Q: What does r2SCAN meta-GGA give for TaW3B4 (Pmm2)?
A: The average interband contribution to Im(ε) in the 800–2500 nm range is 44.

Q: What does r2SCAN meta-GGA give for Ca2 P6 Rh6 Sr1 (Immm, No. 71)?
A: The average interband contribution to Im(ε) in the 800–2500 nm range is 32.